Calculated properties

| Compound | Symmetry | Case | Functional | Remark | Result |
|---|---|---|---|---|---|
| Fe2V3SiN | Fd-3m, No. 227 | - | DFT (r2SCAN) | - | D_calc 6.66 g cm⁻³; ΔE vs. competing phases 5 meV atom⁻¹; cohesive energy 5.36 eV atom⁻¹; density of states at the Fermi level 0.50 per eV per atom |
| ilmenite NbLiO3 | - | Si incorporated on the O sublattice (Si_O), sublattice concentration 1/24 | DFT (LDA) | doubtful: it includes the strain energy of another functional's geometry | substitution energy E_sub 7.11 eV |
| amorphous Sb32Se68 (at.%) | - | - | r2SCAN+rVV10 | - | average bond length 2.606 Å; per-atom formation energy -0.122 eV atom⁻¹ |
| GaRuMg | Pmmm, No. 47 | - | DFT (r2SCAN) | - | absorptive part of the interband relative permittivity at 0.5 eV 25; absorptive part of the interband relative permittivity at 0.75 eV 22; absorptive part of the interband relative permittivity at 1 eV 16; absorptive part of the interband relative permittivity at 1.25 eV 10; absorptive part of the interband relative permittivity at 1.5 eV 13; absorptive part of the interband relative permittivity at 2 eV 8.4 |
| In3Sc9N2 | P-3m1, No. 164 | - | DFT (r2SCAN) | - | Sc phonon band center 195 1/cm; In phonon band center 115 1/cm; N phonon band center 419 1/cm |
| MnGe | P6/mmm | - | DFT (r2SCAN) | - | d_NN(Mn–Ge) 2.52 Å |
| Sr4CoRuO8 | Cmmm | - | hybrid DFT (HSE06) | - | computed E_g (direct) 2.66 eV |
| TlPd2S3 | R-3m | - | DFT (r2SCAN) | - | mean Bader effective charge Q_B of Tl 0.62 e; mean Bader effective charge Q_B of Pd 0.39 e; mean Bader effective charge Q_B of S -0.47 e |